Computed values

* Ca₂CuO₃ [Immm]: GW (G0W0@r2SCAN) quasiparticle weight at the valence band maximum 0.69, Z_CBM 0.66
* O₇Ti₄ [P1]: GW (G0W0@r2SCAN) quasiparticle weight at the valence band maximum 0.60, Z_CBM 0.64
* AgCuZnSnTe4 [I-4]: GW (G0W0@HSE06) quasiparticle weight at the valence band maximum 0.73, Z_CBM 0.75
* RhSSb [P2₁3]: GW (G0W0@r2SCAN) quasiparticle weight at the valence band maximum 0.76, Z_CBM 0.75
* CuS₂Tb [P2₁/c]: GW (G0W0@r2SCAN) quasiparticle weight at the valence band maximum 0.73, Z_CBM 0.79
* Cu₃La₃Sb₄ [I4̄3d]: GW (G0W0@r2SCAN) quasiparticle weight at the valence band maximum 0.76, Z_CBM 0.76
* Ag₂BeSe₄Sn [I4̄2m]: GW (G0W0@HSE06) quasiparticle weight at the valence band maximum 0.76, Z_CBM 0.78
* Au₂BaSiTe₄ [I222]: GW (G0W0@HSE06) quasiparticle weight at the valence band maximum 0.79, Z_CBM 0.80, calculated band gap with SOC 0.97 eV, calculated min. direct gap (incl. SOC) 0.97 eV
* Ag₂Se₂Sr [P3̄m1]: GW (G0W0@r2SCAN) quasiparticle weight at the valence band maximum 0.77, Z_CBM 0.80
* NbO₂ [P2₁/c]: GW (G0W0@HSE06) quasiparticle weight at the valence band maximum 0.72, Z_CBM 0.74
* F₃Nb₂O₂ [C2/c]: GW (G0W0@r2SCAN) quasiparticle weight at the valence band maximum 0.71, Z_CBM 0.72
* BaCuScS3 [Cmcm]: GW (G0W0@r2SCAN) quasiparticle weight at the valence band maximum 0.73, Z_CBM 0.76